Within r2SCAN+rVV10, tetragonal In3 Ni1 [P42/mnm] is found to have a magnetic moment per formula unit of 0.00 μB.

Within r2SCAN+rVV10, trigonal potassium hexachlorotitanate (K2TiCl6) [P-31m] is found to have a magnetic moment per formula unit of 0.00 μB.

orthorhombic manganic phosphate (MnPO4) [C2221] was studied in r2SCAN+rVV10, where its magnetic moment per formula unit equals 0.00 μB.

orthorhombic Al1 Cd1 Zr3 [Cmmm] was studied in r2SCAN, where its magnetic moment per formula unit equals 0.00 μB.

Within LDA, MnCu4Cd5 [P4/mmm] (remark: another spin order may be lower) is found to have a magnetic moment per formula unit of 3.20 μB.

monoclinic N1 Sc4 [P2/m] was studied in r2SCAN (remark: the magnetic order is undecided), where its magnetic moment per formula unit equals 1.51 μB.

tetragonal Cs1 Ga1 Te2 [I-42d] was studied in r2SCAN+rVV10, where its magnetic moment per formula unit equals 0.00 μB.

Within PBE, orthorhombic O8 Ti2 V1 Zr1 [C222] (remark: another spin order may be lower) is found to have a magnetic moment per formula unit of 1.00 μB.